Within r2SCAN+U, FNiO2 (space group C2221) is found to have a minimum O–O interatomic distance of 1.32 Å and a nearest-neighbour Ni–F distance of 1.91 Å.

ordered Ga0.25Al1.75O3 (space group R-3) was studied in DFT (r2SCAN), where its electron Fröhlich coupling constant equals 1.67, its polaronic binding energy of a conduction electron equals 174 meV, its effective mass of the electron polaron equals 0.59 m_e and its mean energy of the longitudinal polar phonons equals 102 meV.

Ga6InZn6 (space group Immm) was studied in DFT (r2SCAN), where its optical absorption per unit volume of a small spherical particle in water between 400 and 700 nm equals 3.3 μm²/μm³ and its optical absorption per unit volume of a small spherical particle in water between 700 and 1350 nm equals 0.91 μm²/μm³.

Within DFT (r2SCAN), a neutral Cu-on-Ni antisite defect (CuNi) in Cu2Ni (space group P-3m1) (27 atoms per supercell) (remark: doubtful) is found to have a cell spin magnetic moment of 2.936 Bohr magnetons.

Fe2NiPt9 (space group P4/mmm) was studied in DFT (r2SCAN), where its η of the EFG at Fe equals 0.00, its V_zz at the Ni nucleus equals -9.78 ×10²¹ V/m², its η of the EFG at Ni equals 0.00, its magnitude of C_Q(Ni) equals 38.3 MHz and its highest Ni NQR frequency equals 19.2 MHz.

Within r2SCAN+rVV10 shifted to the HSE06 gap, CrO3 (space group Amm2) is found to have a n_∞ of 2.14, an optical dielectric constant of 4.56, a refractive index n (λ = 589 nm) of 2.24, an optical birefringence (λ → ∞) of 0.322, an optical birefringence at 589 nm of 0.396 and an Abbe no. of 14. Experimentally, CrO3 (Ama2) has a refractive index of 1.634 (film, at 193 nm).

GaPd2Sc2 (space group C2/c) was studied in DFT (r2SCAN), where its 3d-projected local density of states at the Fermi level per eV per scandium atom equals 0.79, its 4d-projected local density of states at the Fermi level per eV per palladium atom equals 0.17, its 4s-projected local density of states at the Fermi level per eV per gallium atom equals 0.026 and its 4p-projected local density of states at the Fermi level per eV per gallium atom equals 0.63.

Within DFT (r2SCAN), AuBi2NdO4 (space group P4/mmm) is found to have a formation energy from the elements of -1.78 eV/atom.

Ca2Al3O5(OH)3 (space group Cmce) was studied in DFT (r2SCAN), where its dE_g/dP equals 46.4 meV/GPa, its computed volume deformation potential of the band gap a_V equals -4.33 eV, its computed volume deformation potential of the minimum direct band gap equals -4.62 eV and its K equals 93.3 GPa.

Within BLYP, spinel CdCr2Se4 (space group Fd-3m) is found to have a single-crystal elastic constant C33 of 81.1 GPa, a single-crystal elastic constant C44 of 32.6 GPa and a single-crystal elastic constant C66 of 32.6 GPa.

Within DFT (PBEsol), B7N6Sb (space group R3m) is found to have a min. optical phonon freq. at Γ (imag. as negative) of 43.48 cm⁻¹.

Rb2Cd2Po2S (space group C2/m) was studied in r2SCAN+rVV10, where its V_zz at the Rb nucleus equals 3.91 ×10²¹ V/m², its η of the EFG at Rb equals 0.24, its magnitude of C_Q(Rb) equals 12.6 MHz, its highest Rb NQR frequency equals 6.36 MHz, its V_zz at the Cd nucleus equals -5.01 ×10²¹ V/m² and its η of the EFG at Cd equals 0.48.

Within r2SCAN+rVV10, amorphous Si54Y40B6 oxide (remark: a learned potential made the glass) is found to have a c_v (harmonic, 500 K) of 0.715 J/g·K and a c_v (harmonic, 600 K) of 0.753 J/g·K.

Within RPA@r2SCAN, Pd2SbSc (space group Immm) is found to have a formation energy from the elements of -0.91 eV/atom.

A Mg-for-Al substitution (MgAl) in AgAlSe4Si (space group I-4) (under the most favorable growth conditions for the defect) was studied in r2SCAN+rVV10 with HSE06 band edges, where its charge-state 0 formation energy (E_F at the VB maximum) equals 1.26 eV and its charge-state -1 formation energy (E_F at the VB maximum) equals 1.43 eV.

Ni4PbSc (space group Cmmm) (with the lattice vectors of ScNi4Ga) was studied in hybrid DFT (HSE06), where its min. optical phonon freq. at Γ (imag. as negative) equals -81.34 cm⁻¹.

Within DFT (r2SCAN), the (0001) surface of TlTiSbO6 (space group P312) is found to have an E_surf of 0.88 J/m².

Fr2Np2O7 (space group C2/m) was studied in DFT (r2SCAN), where its hole effective mass along [010] equals 7.5 m_e.

Au4Ca2Zn3 (space group Cmce) was studied in DFT (r2SCAN), where its formation energy from the elements equals -0.58 eV/atom.

A15 V3Sn (space group Pm-3n) was studied in PET-OMat-S (machine-learned potential), where its min. optical phonon freq. at Γ (imag. as negative) equals 79.89 cm⁻¹.

Within DFT (r2SCAN), the (0001) surface plane of MgNbO3 (space group R3c) is found to have an E_surf of 1.15 J/m².

Within MS-B86bl, Br2I2OW (space group P1) is found to have a computed band gap of 0.48 eV.

Within PET-OMat-S (machine-learned potential), a neutral As vacancy (VAs) in AsBiTe2Y4 (space group P2/m) (32-atom supercell, referenced to the pure elements) is found to have a ΔE_f of 4.15 eV.

A dilute Al solute in CoRu (space group Pmma) was studied in DFT (r2SCAN) (remark: it replaces Ru), where its enthalpy of solution at saturation equals 0.32 eV and its solute relaxation volume equals 0.0 Å³ per solute atom.